First-principles data

Task: estimate the PET-OMat-S (machine-learned potential) result for Cu2PbPAs (P4mm, No. 99).
Answer: unit cell volume 106.0 Å³ and number of formula units Z 1

Q: What does r2SCAN+rVV10 give for ScCu2As2 (P-3m1, No. 164)?
A: The unit cell volume (5 atoms) is 84.45 Å³.

Q: What does r2SCAN give for Lu2Mg (P63/mmc, No. 194)?
A: The unit cell volume (Z = 2) is 162.7 Å³.

Q: What does PET-OMAD-S+D3(BJ) (machine-learned potential) give for CO2 (C2/c)?
A: The unit cell volume (Z = 4) is 193.5 Å³.